With DFT (r2SCAN), we obtain for Y3NiSn3Ge2 [P-62m] a bare Drude plasma energy of 3.77 eV, a lowest unscreened intraband plasma energy over electric-field directions of 2.77 eV, a lowest plasmon energy ħω_pl of 14.47 eV, a −ε′/ε″ (633 nm) of 0.09, a total solar absorptance of an opaque surface of 41 % and a fraction of daylight transmitted by a 10-nm-thick film of 20 %. With DFT (r2SCAN), we obtain for the La2Pd4P3(001) surface [I-4m2] (terminated by 2 Pd, with P beneath) an E_vac − EF of 4.21 eV. With DFT (r2SCAN), we obtain for Ni2GeSi [Pmc21] a C44 of 128 GPa, a C55 of 128 GPa and a C66 of 95.6 GPa. Calculations on RbBi2Br7 [P-1] with r2SCAN+rVV10 shifted to the HSE06 gap yield a RI (long-wavelength limit) of 2.16, an ε∞ of 4.66, a refractive index n (λ = 589 nm) of 2.28, a long-wavelength refractive-index anisotropy of 0.037, a Δn(589 nm) of 0.041 and a reciprocal dispersive power of 13. With r2SCAN+rVV10, we obtain for Ca2LaSb2 [P-3m1] a 400–700 nm absorption cross section per volume of a sphere in water in the small-particle limit of 9.6 μm²/μm³ and a 700–1350 nm absorption cross section per volume of a sphere in water in the small-particle limit of 6.4 μm²/μm³. Calculations on Zr on Ho's site in Ho2Si4CN6 [P21/c] (site 4e at 0.16 0.09 0.42) with hybrid DFT (HSE06) (remark: 4f levels left out) yield a transition level ε(0/+) measured from the VBM of 3.22 eV, a transition level ε(0/+) measured down from the CBM of 1.20 eV, a transition level ε(−/0) measured from the VBM of 3.96 eV and a transition level ε(−/0) measured down from the CBM of 0.46 eV. With HISS, we obtain for the BaNi3(11-20) surface [R-3m] (t_film = 4.1 Å) (remark: doubtful) an E_vac − EF of 2.78 eV. Calculations on the (023) surface of Cu2Mg7O9 [P-1] (ending in Cu2Mg7O9 over Cu2Mg7O9) with DFT (r2SCAN) yield an energy separation of unfilled surface states below the conduction-band bottom of 0.67 eV and a half the trace of the surface stress tensor (tensile positive) of 4.7 N/m. Calculations on the (110) surface of Ba2ZnN2 [I4/mmm] (ending in Ba2ZnN2 over Ba2ZnN2, from the bulk band edges) with hybrid DFT (HSE06) yield a surface IP of 3.23 eV. With r2SCAN+SOC, we obtain for Pt_Hf[0] in HfPtPd2 [Cmcm] (32 atoms per supercell) a DOS within ~0.4 eV of EF of 0.397 states/eV per atom. Calculations on SrNiC2 [Amm2] with DFT (r2SCAN) yield an effective mass of electrons of 1.10 m_0. Calculations on TiAsPS6 [R3] with HSE06+D3 yield a volume of 23.5 Å³/atom. With r2SCAN+rVV10, we obtain for CsInH [R-3m] an imaginary part of the interband dielectric function at 3 eV of 5.6 and an imaginary part of the interband dielectric function at 5 eV of 4.4. Calculations on Au on Ga2AsP(001) with r2SCAN with HSE06 band edges (remark: this method failed a lab check: a barrier's change between two contacts on one III–V crystal; this method failed a lab check: a barrier's change between two nitrides or other such compounds on Si or Ge) yield an electron injection barrier of 1.22 eV and a hole injection barrier of 0.59 eV. With r2SCAN+rVV10, we obtain for C36H34N2 [P-1] a me* at 14° from [011] of 11 m_0 and a me* at 7° from [11−1] of 13 m_0. With r2SCAN with HSE06 band edges, we obtain for H_i in MgZn2S3 [Imm2] a transition level ε(−/+) measured from the VBM of 2.12 eV and a transition level ε(−/+) measured down from the CBM of 1.58 eV. Calculations on YHfGa3 [Cmcm] with DFT (r2SCAN) yield an imaginary part of the interband dielectric function at 0.5 eV of 35, an imaginary part of the interband dielectric function at 0.75 eV of 30, an imaginary part of the interband dielectric function at 1 eV of 24, an imaginary part of the interband dielectric function at 1.25 eV of 22, an imaginary part of the interband dielectric function at 1.5 eV of 20 and an imaginary part of the interband dielectric function at 2 eV of 15. Calculations on MgZn2Rh3O8 [R-3m] with hybrid DFT (HSE06) yield a calculated E_gap of 0.00 eV. With r2SCAN+rVV10, we obtain for Sn2O3 (tin sesquioxide) [C2/m] a B/G of 1.30, a longitudinal sound velocity vL of 3.60 km/s, a transverse elastic wave velocity vt of 2.22 km/s, a mean sound speed of 2.45 km/s, a Debye temperature of 292 K and a minimum lattice contribution to the thermal conductivity of 0.72 W/m-K. Calculations on CeRuS3 [Pnma] with r2SCAN + spin-orbit coupling yield a spin splitting of the valence band of 0.00 meV, a VB spin-splitting coefficient α of 0.00 eV Å, a conduction-electron spin splitting of 0.00 meV and a spin-splitting parameter α of the conduction band of 0.00 eV Å. Calculations on Sm2Ru5Ga9 [I4/mmm] with DFT (r2SCAN) yield an imaginary part of the interband dielectric function at 0.5 eV of 11, an imaginary part of the interband dielectric function at 0.75 eV of 14, an imaginary part of the interband dielectric function at 1 eV of 20, an imaginary part of the interband dielectric function at 1.25 eV of 32, an imaginary part of the interband dielectric function at 1.5 eV of 25 and an imaginary part of the interband dielectric function at 2 eV of 18. With r2SCAN with HSE06 band edges, we obtain for S_Zn in cubic ZIS [Fd-3m] (remark: further charges may be stable) a transition level ε(+/2+) measured from the VBM of 0.67 eV, a transition level ε(+/2+) measured down from the CBM of 1.69 eV, a transition level ε(0/+) measured from the VBM of 0.87 eV, a transition level ε(0/+) measured down from the CBM of 1.49 eV, a transition level ε(−/0) measured from the VBM of 1.58 eV and a transition level ε(−/0) measured down from the CBM of 0.78 eV. With DFT (r2SCAN), we obtain for Y2Cu4Ga3Al [P-4m2] a modulus of elasticity in shear of 42.4 GPa, an E of 112 GPa, a Poisson's ratio (μ) of 0.32, a mass density of 6.59 g/cm3, a bulk modulus (K) of 105 GPa and a universal elastic anisotropy (AU) of 0.64. Calculations on WTc2O6 [P42/mnm] with r2SCAN+U yield a modulus of elasticity in shear of 87 GPa and an E of 234 GPa. Calculations on Sc2S3 (scandium sesquisulfide) [R-3m] with r2SCAN + spin-orbit coupling yield a spin splitting of the valence band of 0.00 meV, a VB spin-splitting coefficient α of 0.00 eV Å, a conduction-electron spin splitting of 0.00 meV and a spin-splitting parameter α of the conduction band of 0.00 eV Å. With DFT (r2SCAN), we obtain for SmRh6Ge4 [P-6m2] a Sm 5d partial density of states at the Fermi level per eV per Sm atom of 0.33, a Rh 4d partial density of states at the Fermi level per eV per Rh atom of 0.43, a Ge 4s partial density of states at the Fermi level per eV per Ge atom of 0.046 and a Ge 4p partial density of states at the Fermi level per eV per Ge atom of 0.14. With r2SCAN+rVV10, we obtain for the TlBi2F7(12-1) surface [P21/c] a specific surface energy of 0.32 J/m2. Calculations on Mn5VCl12 [C2/m] with r2SCAN+U+rVV10 yield a Bader partial charge averaged over Mn sites of 1.45 e, a Bader partial charge averaged over V sites of 1.45 e and a Bader partial charge averaged over Cl sites of -0.72 e. Calculations on Zr2Si2TeSe [P4mm] (+2% isotropic strain within the (110) plane) with WC yield a DOS within ~0.2 eV of EF of 0.187 states/eV per atom. Calculations on the Zr6GaC4(021) surface [Cmcm] (terminated by half a layer of Zr, with ZrGa beneath) with DFT (r2SCAN) yield a half the trace of the surface stress tensor (tensile positive) of 1.6 N/m. With r2SCAN+rVV10, we obtain for Rb2CuCl3 [Pnma] a zz component of the Cu electric-field-gradient tensor in its principal axis system of 2.04 ×10²¹ V/m², a copper electric field gradient (EFG) asymmetry parameter of 0.94, a size of the Cu NMR quadrupolar coupling CQ of 10.9 MHz and a highest nuclear quadrupole resonance frequency of copper of 6.18 MHz. With HSE06 + spin-orbit coupling, we obtain for an Al0.1875Ga0.8125N/In0.375Ga0.625N heterostructure, strained to In0.125Ga0.875N (0001) (remark: this method failed a lab check: barrier for holes) a valence-band offset (Al0.1875Ga0.8125N minus In0.375Ga0.625N) of -0.410 eV.